At the PET-OMat-S+D3(BJ) (machine-learned potential) level, ZnGaAlSeS2Te (P1) shows a volume of the conventional unit cell of 165.6 Å³ and a number of atoms in the cell of 7.
According to LDA, AgVO3 (R-3) has a unit-cell volume (hexagonal axes) of 335.8 Å³ and a number of atoms in the cell of 30.
According to r²SCAN, C14 Laves phase LuRu2 has a unit cell volume (12 atoms) of 203.9 Å³.
At the LDA level, Ni3Sb (P63/mmc) shows a unit cell volume of 97.58 Å³ and a number of formula units Z of 2.
According to r2SCAN+U, Sr7Cu16MgO24 (C2) has a cell volume of 1242 Å³, a number of atoms in the cell of 96 and a volume per atom of 12.94 Å³.
At the LDA level, 2H-AuAlO2 (P63/mmc) shows a volume of the conventional unit cell (8 atoms) of 87.24 Å³.
According to r2SCAN+D3(BJ)-ATM, WMo3C4 (P-6m2) has a cell volume of 82.41 Å³, a number of formula units Z of 1 and a volume per atom of 10.30 Å³.
According to r²SCAN, VAu3 (P4/nmm) has a cell volume V of 136.0 Å³, a number of atoms in the cell of 8 and a volume per atom of 17.00 Å³.
According to PBE, W2Mo (Fmmm) has a volume of the unit cell (12 atoms) of 192.6 Å³ and a volume per atom of 16.05 Å³.
According to PBEsol, rutile nickelous fluoride (P42/mnm) has a unit cell volume (Z = 2) of 65.43 Å³ and a volume per atom of 10.90 Å³.
According to r²SCAN, LiInSi2N4 (I-4) has a unit cell volume of 172.5 Å³, a number of formula units Z of 2 and a volume per atom of 10.78 Å³.
According to HSE06, Ba2Ru2AsP (Imma) has a unit cell volume of 672.6 Å³, a number of formula units Z of 4 and a volume per atom of 28.02 Å³.
At the PBEsol level, Co2InAg3Au4 (Amm2) (remark: not the ground state) shows a unit cell volume (Z = 2) of 320.1 Å³.
According to r2SCAN+rVV10, AuCu6Ge (P-6m2) has a unit-cell volume (8 atoms) of 101.2 Å³.
At the r2SCAN+U+rVV10 level, VSeF2 (I4/mmm) shows a unit cell volume (Z = 16) of 1162 Å³.
According to PET-OMAD-S+D3(BJ) (machine-learned potential), AlB4N3As2 (Cm) has a cell volume V of 249.9 Å³ and a number of formula units Z of 2.
According to SevenNet-l3i5 (machine-learned potential), MnNiSTe (P3m1) (remark: doubtful: it relaxed to a cell whose proportions differ from the given one's by over 8%) has a cell volume (Z = 1) of 71.34 Å³ and a volume per atom of 17.84 Å³.
At the rev-vdW-DF2 level, ZrPbS4 (P3m1) shows a cell volume (Z = 2) of 282.5 Å³.
At the PBE level, Cu2OSe (P3m1) shows a conventional cell volume (Z = 3) of 189.1 Å³.
According to r2SCAN-L, SrCa2PbTe2Se2 (P2/m) has a unit-cell volume (8 atoms) of 250.6 Å³.
According to GFN1-xTB (tight binding), In4BPAs4 (Imm2) has a unit-cell volume of 483.6 Å³, a number of formula units Z of 2 and a volume per atom of 24.18 Å³.
According to r²SCAN, Co10Ni3Si30 (R-3m) has a volume of the unit cell (hexagonal axes) of 1734 Å³ and a number of formula units Z of 3.
According to r2SCAN+D3(BJ), SiP (silicon monophosphide) (P-3m1) has a unit cell volume (Z = 2) of 81.65 Å³ and a volume per atom of 20.41 Å³.
At the r2SCAN+SOC level, Ba2Pd4AuSb3 (P-4m2) shows a unit cell volume (10 atoms) of 239.4 Å³.
At the PBEsol level, NbIr3 (Pm-3m) shows a unit cell volume of 58.48 Å³, a number of formula units Z of 1 and a volume per atom of 14.62 Å³.
According to HISS, Pt3Au6Zn2Hg (Cmm2) has a volume of the conventional unit cell of 396.8 Å³, a number of atoms in the cell of 24 and a volume per atom of 16.54 Å³.
According to PBE, LaNbO4 (lanthanum orthoniobate) (P-4m2) has a unit cell volume (Z = 1) of 76.99 Å³.
According to r2SCAN+rVV10, Mn(OH)3·H2O (Pc) has a unit-cell volume of 140.0 Å³, a number of formula units Z of 2 and a volume per atom of 7.000 Å³.
At the r2SCAN+D3(BJ) level, AgAuN4Te2 (P-1) shows a volume of the conventional unit cell (Z = 1) of 209.6 Å³.
At the r2SCAN+U level, NiFe2O4 (diiron nickel tetraoxide) (C2/m) shows a cell volume V of 433.9 Å³ and a number of atoms in the cell of 42.
According to PET-OMat-S (machine-learned potential), In4Ni4Bi3Sb (P-43m) has a volume of the conventional unit cell (Z = 1) of 262.6 Å³.
According to PBEsol, B7NAs6 (I-4m2) has a unit-cell volume (28 atoms) of 345.9 Å³.